DFT results

crystal	space group	functional	remark	result
KB18N18(N3)	Pm	r²SCAN+rVV10	-	net moment m per formula unit 0.00 μB
tetragonal BeZnGa<sub>4</sub>SnGeP<sub>8</sub>	P-42m, #111	r2SCAN	-	magnetic moment 0.00 μB/formula unit
tetragonal Ba<sub>2</sub>MgGe<sub>2</sub>O<sub>7</sub>	P-42<sub>1</sub>m, #113	r2SCAN	-	magnetic moment 0.00 μB/formula unit
orthorhombic Ba<sub>4</sub>PbBi<sub>5</sub>	Pmmm, #47	r²SCAN+rVV10	-	net moment 0.00 μB/formula unit
trigonal PbRuTeO<sub>6</sub>	P312, #149	r²SCAN+SOC	other calculations of this phase find no net moment	total spin moment 1.99 μB/formula unit
cubic YPb<sub>3</sub>	Pm-3m, #221	PBE	-	net magnetic moment 0.00 μB/formula unit
hexagonal NbMo<sub>2</sub>Se<sub>4</sub>Te<sub>2</sub>	P-6m2, #187	rev-vdW-DF2	another spin order may be lower	net moment m per formula unit 0.58 μB
orthorhombic Sc<sub>2</sub>NbN	Immm, #71	r2SCAN	-	total magnetic moment 0.00 μB per formula unit
cubic In<sub>4</sub>GeS<sub>4</sub>	Pa-3, #205	HSEsol	-	net magnetic moment 0.00 μB per formula unit
rhombohedral PbP<sub>2</sub>S<sub>6</sub>	R3, #146	r²SCAN+rVV10	-	total spin moment 0.00 μB per formula unit
rhombohedral RbScO<sub>2</sub>	R-3m, #166	HSE06	-	net moment m per formula unit 0.00 μB
tetragonal ScRu<sub>3</sub>Ge	P4/nmm, #129	r2SCAN	-	net moment per formula unit 0.00 μB
cubic NbO	Pm-3m, #221	r2SCAN	-	magnetic moment 0.00 μB/formula unit
triclinic Mg<sub>8</sub>Mo<sub>16</sub>O<sub>55</sub>Te	P1, #1	HSEsol	-	total spin moment 0.00 μB/formula unit
Cu5VO6(AsO4)	P21/c	r²SCAN+U	the magnetic order is undecided	net moment per formula unit 1.00 μB
orthorhombic WIr<sub>8</sub>Tl	Cmmm, #65	r2SCAN	-	net magnetic moment 0.00 μB per formula unit